DFT results

Formula	Symmetry	Case	Functional	Remark	Result
BaSb	P6̄m2	-	r2SCAN+rVV10	-	bulk over shear modulus 1.85; longitudinal sound speed 3.20 km/s; transverse sound speed 1.79 km/s; mean sound speed 2.00 km/s; Debye temperature 170 K; minimum lattice thermal conductivity 0.31 W/(m K)
Ti3Rh2IrGa3	P-62m	193Ir Mössbauer spectrum	r²SCAN	-	isomer shift against Ir metal (Ir) 0.05 mm/s
Pd₂TaV	P4mm	-	PBEsol+DMFT	-	largest lasting moment of a d shell in the paramagnet 0.600 μB; largest instantaneous moment of a d shell 1.982 μB; mass enhancement of the quasiparticles 1.445
Au₄InSr	F4̄3m	-	r²SCAN	-	elastic constant (C11) 102 GPa; elastic constant (C12) 83.1 GPa; elastic constant (C44) 19.3 GPa
Bi₆IrRu	C2/m	-	r2SCAN+rVV10	-	mean Bader basin volume (Ru) 20.5 Å³; mean Bader basin volume (Ir) 23.8 Å³; mean Bader basin volume (Bi) 30.0 Å³
amorphous Si69B31 oxynitride with 45% N	-	-	r2SCAN+rVV10	a learned potential made the glass	harmonic heat capacity (500 K) 1.03 J/(g K); harmonic heat capacity (600 K) 1.11 J/(g K)
NbAs2	P6422	-	r²SCAN	-	lowest optical phonon at the zone centre (negative if imaginary) 84.57 cm⁻¹
BiF₈Fr₃	P6₃mc	-	r²SCAN	-	energy above hull 0.0 meV/atom; density 6.46 g/cm³; formation energy with spin-orbit coupling -2.540 eV/atom